At the DFT-r2SCAN level, Ni3PtSi4 (space group P21/m) shows an energy below which phonons contribute half of the electrical resistivity at 77 K of 15 meV. According to DFT-r2SCAN, L12 MgPt3 has an energy below which phonons contribute half of the electrical resistivity at 77 K of 12 meV. According to DFT-r2SCAN, TmMgIn (space group P-62m) has an energy below which phonons contribute half of the electrical resistivity at 77 K of 9.8 meV. According to DFT-r2SCAN, ScPtIn (space group P-62m) has an energy below which phonons contribute half of the electrical resistivity at 77 K of 7.6 meV. According to DFT-r2SCAN, FeB-type LaCu has an energy below which phonons contribute half of the electrical resistivity at 77 K of 8.0 meV. According to DFT-r2SCAN, YCu2 (space group Imma) has an energy below which phonons contribute half of the electrical resistivity at 77 K of 10 meV. According to DFT-r2SCAN, MgRuSn4 (space group I4/mcm) has an energy below which phonons contribute half of the electrical resistivity at 77 K of 14 meV. According to DFT-r2SCAN, pyrite copper ditelluride has an energy below which phonons contribute half of the electrical resistivity at 77 K of 7.9 meV. According to DFT-r2SCAN, DyPd2Ge2 (space group I4/mmm) has an energy below which phonons contribute half of the electrical resistivity at 77 K of 9.0 meV. According to DFT-r2SCAN, D03 PrMg3 has an energy below which phonons contribute half of the electrical resistivity at 77 K of 8.4 meV. At the DFT-r2SCAN level, Ca3Al2Ge2 (space group Immm) shows an energy below which phonons contribute half of the electrical resistivity at 77 K of 15 meV. At the DFT-r2SCAN level, Ho5S7 (space group C2/m) shows an energy below which phonons contribute half of the electrical resistivity at 77 K of 12 meV. At the DFT-r2SCAN level, Ca3PtAl3Ge2 (space group P-62m) shows an energy below which phonons contribute half of the electrical resistivity at 77 K of 18 meV. At the DFT-r2SCAN level, TiNi2Cu (space group Pmmn) shows an energy below which phonons contribute half of the electrical resistivity at 77 K of 19 meV. According to DFT-r2SCAN, Y3Ni6Ga2 (space group Im-3m) has an energy below which phonons contribute half of the electrical resistivity at 77 K of 14 meV. According to PBEsol+SOC, Hf2TiN (space group Immm) has an energy below which phonons contribute half of the electrical resistivity at 77 K of 15 meV. According to DFT-r2SCAN, α-PdBi2 has an energy below which phonons contribute half of the electrical resistivity at 77 K of 7.1 meV. According to DFT-r2SCAN, Y2NiZn (space group P21/m) has an energy below which phonons contribute half of the electrical resistivity at 77 K of 11 meV. At the DFT-r2SCAN level, rock-salt yttrium antimonide (space group Fm-3m) shows an energy below which phonons contribute half of the electrical resistivity at 77 K of 19 meV. According to PBEsol+SOC, Sr7Bi3O2 (space group I4/mmm) has an energy below which phonons contribute half of the electrical resistivity at 77 K of 8.3 meV. At the PBEsol+SOC level, In3SbTe2 (IST) (space group Immm) shows an energy below which phonons contribute half of the electrical resistivity at 77 K of 10 meV. According to PBEsol+SOC, BaIrIn2 (space group Cmcm) has an energy below which phonons contribute half of the electrical resistivity at 77 K of 8.2 meV. At the DFT-r2SCAN level, CaNiCu (space group Imma) shows an energy below which phonons contribute half of the electrical resistivity at 77 K of 15 meV. At the DFT-r2SCAN level, Cu2TiAl (space group Fm-3m) shows an energy below which phonons contribute half of the electrical resistivity at 77 K of 12 meV. According to DFT-r2SCAN, Y4ZnTe3 (space group Cmmm) has an energy below which phonons contribute half of the electrical resistivity at 77 K of 12 meV. According to DFT-r2SCAN, BaRuP (space group P4/nmm) has an energy below which phonons contribute half of the electrical resistivity at 77 K of 9.9 meV. At the DFT-r2SCAN level, TbSnGe (space group Cmcm) shows an energy below which phonons contribute half of the electrical resistivity at 77 K of 11 meV. At the DFT-r2SCAN level, Hf5MnZn4 (space group P4/mmm) shows an energy below which phonons contribute half of the electrical resistivity at 77 K of 12 meV. According to PBEsol+SOC, Sc3As2Te (space group P63/mmc) has an energy below which phonons contribute half of the electrical resistivity at 77 K of 18 meV. According to DFT-r2SCAN, Pd5TlAs (space group P4/mmm) has an energy below which phonons contribute half of the electrical resistivity at 77 K of 11 meV. At the DFT-r2SCAN level, Ti7NbN8 (space group Fm-3m) shows an energy below which phonons contribute half of the electrical resistivity at 77 K of 20 meV. According to DFT-r2SCAN, LaCoGe3 (space group I4mm) has an energy below which phonons contribute half of the electrical resistivity at 77 K of 15 meV.